DFT results

* Tl<sub>2</sub>SbF<sub>7</sub> (P-1, #2): DFT (r2SCAN) total magnetic moment per formula unit 0.00 μB
* Co<sub>4</sub>Cu (I4/m, #87): DFT (LDA) total magnetic moment per formula unit 6.25 μB
* ScAlO3 (P63mc): DFT (r2SCAN) total magnetic moment per formula unit 0.00 μB
* hexagonal GdH<sub>3</sub>O<sub>3</sub>: DFT (r2SCAN) (remark: other calculations of this phase find no net moment) total magnetic moment per formula unit 7.0 μB
* monticellite (CaMgSiO<sub>4</sub>): r2SCAN+rVV10 total magnetic moment per formula unit 0.00 μB
* HgCd<sub>4</sub>S<sub>5</sub> (I-4, #82): hybrid DFT (HSE06) total magnetic moment per formula unit 0.00 μB
* WAl<sub>3</sub> (C2/m, #12): DFT (r2SCAN) total magnetic moment per formula unit 0.00 μB
* CsTi<sub>24</sub>O<sub>6</sub>N<sub>21</sub> (Cm, #8): DFT (r2SCAN) total magnetic moment per formula unit 0.00 μB
* Mn<sub>4</sub>GaPb<sub>3</sub> (R3, #146): DFT (r2SCAN) (remark: another spin order may be lower) total magnetic moment per formula unit 15.54 μB
* UWO6 (P21): r2SCAN+U total magnetic moment per formula unit 0.00 μB
* Y<sub>2</sub>CrZrO<sub>6</sub> (P2<sub>1</sub>/c, #14): DFT (r2SCAN) total magnetic moment per formula unit 0.00 μB
* Hf<sub>2</sub>Pt<sub>2</sub>N (P-3m1, #164): DFT (r2SCAN) total magnetic moment per formula unit 0.00 μB
* monoclinic Na3Tl2US6 (C2/m): DFT (r2SCAN) total magnetic moment per formula unit 1.0 μB
* VBSeS<sub>3</sub> (C2/m, #12): r2SCAN+rVV10 (remark: the magnetic order is undecided) total magnetic moment per formula unit 1.35 μB
* Ho3NSe3 (C2/c): DFT (r2SCAN) (remark: 4f moments left out) total magnetic moment per formula unit 0.00 μB
* Sr8NiCu2 (C2/m): r2SCAN+rVV10 total magnetic moment per formula unit 0.14 μB